Calculated properties

| Compound | Space group | System | Functional | Result |
|---|---|---|---|---|
| CoC<sub>4</sub>H<sub>2</sub>O<sub>4</sub>·3H<sub>2</sub>O | Cc | - | r2SCAN+rVV10 | ρ<sub>calc</sub> 2.18 g/cm^3; E<sub>compound</sub> − E<sub>competing</sub> phases 124 meV atom⁻¹; E<sub>coh</sub> 4.60 eV atom⁻¹ |
| Cu3AsSe4 | I-42m | (110) surface, ending in Cu2Se2 over CuAsSe2 | DFT-r2SCAN | E<sub>vac</sub> − E<sub>F</sub> 5.54 eV |